Simulation summary

* PbNb<sub>3</sub>S<sub>6</sub> (P6<sub>3</sub>/mcm, no. 193), free holes: HSE06 with spin–orbit coupling maximum PF/τ at room temperature 1.5 ×10¹⁰ W/(m K² s), maximum PF/τ at 600 K 6.1 ×10¹⁰ W/(m K² s), maximum PF/τ at 900 K 13 ×10¹⁰ W/(m K² s)
* BeSnAsP (I212121), holes: HSE06 with spin–orbit coupling maximum PF/τ at room temperature 7.9 ×10¹⁰ W/(m K² s), maximum PF/τ at 600 K 29 ×10¹⁰ W/(m K² s), maximum PF/τ at 900 K 58 ×10¹⁰ W/(m K² s)
* CaMgIn<sub>4</sub>S<sub>8</sub> (R3m, no. 160), free holes: HSE06 with spin–orbit coupling maximum PF/τ at room temperature 17 ×10¹⁰ W/(m K² s), maximum PF/τ at 600 K 30 ×10¹⁰ W/(m K² s), maximum PF/τ at 900 K 37 ×10¹⁰ W/(m K² s)
* BiGaSe3 (Ama2), electrons: r2SCAN with spin–orbit coupling maximum PF/τ at room temperature 6.1 ×10¹⁰ W/(m K² s), maximum PF/τ at 600 K 15 ×10¹⁰ W/(m K² s), maximum PF/τ at 900 K 22 ×10¹⁰ W/(m K² s)